Computed values

r²SCAN predicts that PtFe$_{2}$Cr in I4/mmm has a volume of the unit cell (Z = 2) of 106.3 Å³ and a volume per atom of 13.29 Å³. r²SCAN gives Na2BaSnO4 in I-42m a volume of the unit cell (Z = 2) of 256.0 Å³. r²SCAN gives NbSc$_{2}$O$_{5}$ in P1 a unit cell volume (16 atoms) of 187.2 Å³. r2SCAN+U gives CaMoO4 in Ia-3d a unit-cell volume (144 atoms) of 2138 Å³.